When AgCu2Al3In (Amm2) is calculated with HSEsol, the volume of the conventional unit cell is 442.2 Å³, the number of formula units Z is 4 and the volume per atom is 15.79 Å³.

When Ba24AuIn16P31 (P1) is calculated with HSEsol, the volume of the conventional unit cell (72 atoms) is 2115 Å³.

We ran optB88-vdW on ordered In0.25Ga0.25Al0.5N (Pm) and found that its volume of the conventional unit cell (16 atoms) is 196.2 Å³.

When LuOs3B2 (P6/mmm) is calculated with r2SCAN, the volume of the conventional unit cell (Z = 1) is 78.62 Å³ and the volume per atom is 13.10 Å³.

When ZnAl2O4 spinel (Fd-3m) is calculated with MS-PBEl, the volume of the conventional unit cell is 540.8 Å³, the number of atoms in the cell is 56 and the volume per atom is 9.657 Å³.

When Na2HfS3 (C2/m) is calculated with r2SCAN+rVV10, the volume of the conventional unit cell (24 atoms) is 486.2 Å³.

When CuAuInSn2 (P3m1) is calculated with PBEsol, the volume of the conventional unit cell (5 atoms) is 109.8 Å³.

When Cs2LiNbS4 (P-1) is calculated with HSEsol, the volume of the conventional unit cell is 483.8 Å³ and the number of formula units Z is 2.

When BaCo2Ge2 (I4/mmm) is calculated with MACE-MPA-0 (machine-learned potential), the volume of the conventional unit cell is 204.3 Å³, the number of formula units Z is 2 and the volume per atom is 20.43 Å³.

When Pt4S5Te3 (Pm) is calculated with r2SCAN+D3(BJ), the volume of the conventional unit cell is 249.8 Å³ and the number of formula units Z is 1.

When NiPdZn10 (C2/m) is calculated with PET-OMat-S (machine-learned potential), the volume of the conventional unit cell is 339.6 Å³ and the number of atoms in the cell is 24.

When Ni5Zn4Sn (P4/mmm) is calculated with PBE, the volume of the conventional unit cell is 129.2 Å³ and the number of formula units Z is 1.

When trirutile LiZnCrF6 (P4_2nm) is calculated with r2SCAN+U, the volume of the conventional unit cell is 194.9 Å³ and the number of formula units Z is 2.

When AuIn2 (P6_3/mmc) is calculated with HSE06, the volume of the conventional unit cell is 138.7 Å³ and the number of formula units Z is 2.

We ran r2SCAN on double perovskite Ca3WO6 and found that its volume of the conventional unit cell is 256.4 Å³, its number of formula units Z is 2 and its volume per atom is 12.82 Å³.

When Sn5Se2I6 (C2/m) is calculated with r2SCAN+rVV10, the volume of the conventional unit cell (26 atoms) is 915.5 Å³.

We ran PBE on Li2Pt (P63/mmc) and found that its volume of the conventional unit cell is 83.85 Å³, its number of formula units Z is 2 and its volume per atom is 13.97 Å³.

When palmierite-type Ba3Nb2O8 (R-3m) is calculated with r2SCAN, the volume of the conventional unit cell (hexagonal axes, Z = 3) is 679.8 Å³.

We ran HSE06 on rock-salt CrN (Fm-3m) and found that its volume of the conventional unit cell is 71.04 Å³ and its number of atoms in the cell is 8.

We ran PBEsol on Cu4Cd2Sn2Te7S (Cm) and found that its volume of the conventional unit cell is 905.1 Å³ and its number of formula units Z is 2.

We ran PBEsol on La2Se2HF (P-6m2) and found that its volume of the conventional unit cell is 118.4 Å³ and its number of formula units Z is 1.

When LiTlS2 (P-4m2) is calculated with TM, the volume of the conventional unit cell (Z = 1) is 92.26 Å³.

We ran r2SCAN on Cs4Cu3Ag (Pmm2) and found that its volume of the conventional unit cell is 319.3 Å³ and its number of formula units Z is 1.

We ran r2SCAN+rVV10 on Mg2NiPdSb2 (P-4m2) and found that its volume of the conventional unit cell is 115.9 Å³ and its number of atoms in the cell is 6.